Computed values

Formula & Symmetry & System & Method & Result \\
\hline
wurtz-kesterite Ag$_{2}$CdSnS$_{4}$ & - & conduction electrons & r²SCAN+SOC & Seebeck coefficient at 900 K and a carrier concentration of 1e+18 cm⁻³ -397 μV/K; Seebeck coefficient at 900 K and a carrier concentration of 1e+19 cm⁻³ -215 μV/K; Seebeck coefficient at 900 K and a carrier concentration of 1e+20 cm⁻³ -81 μV/K \\
trigonal KMnAcCl$_{6}$ & No. 163 & - & r²SCAN+U+rVV10 & cell volume per atom 30.8 Å³/atom \\